Boltzmann equation in PET-OMat, on a structure that the potential relaxed and DFT didn't predicts that CrF2 (space group P21/c, monoclinic) (temperature: 300) has an average phonon linewidth-to-frequency ratio at 300 K from the Boltzmann transport equation with a machine-learned interatomic potential of 3.11 %, an off-diagonal fraction κOD/κL at 300 K (phonon Boltzmann transport, MLFF) of 5.25 %, a proportion of heat-carrying phonon scattering due to 4-phonon interactions at 300 K (Peierls-Boltzmann equation, machine-learning force field) of 11.9 % and a phonon mean free path at which the normalized cumulative κL reaches 0.5 (BTE with an MLFF, T = 300 K) of 9.2 nm.

Boltzmann equation in PET-MAD, on a structure that the potential relaxed and DFT didn't predicts that La2GeS (space group I41/amd, tetragonal) (temperature: 300) has an average phonon linewidth-to-frequency ratio at 300 K from the Boltzmann transport equation with a machine-learned interatomic potential of 1.56 %, an off-diagonal fraction κOD/κL at 300 K (phonon Boltzmann transport, MLFF) of 2.98 %, a proportion of heat-carrying phonon scattering due to 4-phonon interactions at 300 K (Peierls-Boltzmann equation, machine-learning force field) of 7.1 % and a phonon mean free path at which the normalized cumulative κL reaches 0.5 (BTE with an MLFF, T = 300 K) of 28.1 nm.